Calculated properties

Q: What does r2SCAN meta-GGA give for TiTaMn4 (F-43m)?
A: The total spin moment is 0.00 μB per formula unit.

Q: What does r2SCAN+U give for MgHgNiF6 (P-31c)?
A: The total spin moment is 0.00 μB per formula unit.

Task: estimate the r2SCAN meta-GGA result for Li2NiAsH (P4/mmm).
Answer: total spin moment 0.00 μB per formula unit

Task: estimate the r2SCAN meta-GGA result for Rb6NaSbTe (Imm2).
Answer: total spin moment 0.00 μB per formula unit